Calculated properties

compound; symmetry; method; highest principal index of refraction; mean Born dynamical charge on Sb [e]
ScSbTe3; Pnma; derived from perturbation theory for the dielectric response (r2SCAN); 3.79; 3.48